DFT results

Compound, Symmetry, Functional, Result
Ga2Al2AsSb3, Fmm2, r²SCANh, unit-cell volume (32 atoms) 872.8 Å³
monoclinic HfTiS4, "P2/m, #10", PET-OMAD-S+D3(BJ) (machine-learned potential), unit-cell volume (12 atoms) 225.9 Å³
TiTaRuAl, P4mm, PBEsol, unit-cell volume (Z = 1) 62.52 Å³
orthorhombic La2(CN2)NCl, "Cmmm, #65", r²SCAN+rVV10, unit-cell volume 504.0 Å³; number of formula units Z 4
Ba2AuAs, Fm-3m, AM05, unit-cell volume (Z = 4) 495.8 Å³
Ti2VS4Se2, P3m1, PBE+D3(BJ), unit-cell volume 164.4 Å³; number of formula units Z 1
monoclinic CdZn3Se3Te, "Cm, #8", r²SCANh, unit-cell volume 409.3 Å³; number of atoms in the cell 16
tetragonal LiLa2AuO2Se2, "P-4m2, #115", r²SCAN+D3(BJ)-ATM, unit-cell volume 152.8 Å³; number of atoms in the cell 8
hexagonal MnCo7, "P-6m2, #187", r²SCAN, unit-cell volume (Z = 1) 88.80 Å³
rhombohedral As2S2Se, "R3m, #160", r²SCAN+rVV10, unit-cell volume (hexagonal axes) 317.7 Å³; number of atoms in the cell 15
Al2SnTe, I-42d, r²SCAN, unit-cell volume 484.7 Å³; number of atoms in the cell 16
tetragonal Na2Ag2Br3Cl, "P4/mmm, #123", r²SCAN, unit-cell volume (8 atoms) 193.4 Å³
RbCrI3, Pnma, r²SCAN+rVV10, unit-cell volume 718.6 Å³; number of formula units Z 4
rhombohedral NiZrO3, "R-3, #148", PBEsol, "unit-cell volume (hexagonal axes, 30 atoms) 333.3 Å³"
Na2LiAg2F5, Imm2, PBEsol, unit-cell volume (Z = 2) 253.1 Å³
Heusler Co2FeSi, -, r²SCAN, unit-cell volume (Z = 4) 175.7 Å³
zinc(II) selenide, -, PBEsol, unit-cell volume (8 atoms) 178.5 Å³; volume per atom 22.31 Å³
triclinic RbPbSbBr5Cl, "P1, #1", PET-MAD-S 1.6 (machine-learned potential), unit-cell volume (9 atoms) 360.2 Å³; volume per atom 40.02 Å³
monoclinic Al2Te2ClBr, "Cm, #8", r²SCAN+D3(BJ), unit-cell volume 385.9 Å³; number of atoms in the cell 12; volume per atom 32.16 Å³
high-temperature tetragonal niobium oxide phosphate, -, PBE, unit-cell volume 177.4 Å³; number of atoms in the cell 14
tetragonal Ru3PtIrSi5, "P4mm, #99", PBE, unit-cell volume (10 atoms) 132.7 Å³
monoclinic Ti2SnO5, "P21, #4", r²SCAN+rVV10, unit-cell volume (Z = 4) 405.4 Å³; volume per atom 12.67 Å³
tetragonal VF2Cl, "P4/mmm, #123", PBE, unit-cell volume (4 atoms) 72.26 Å³; volume per atom 18.07 Å³
tetragonal Sr3MnO5, "I4/mcm, #140", r²SCAN+U, unit-cell volume 531.4 Å³; number of atoms in the cell 36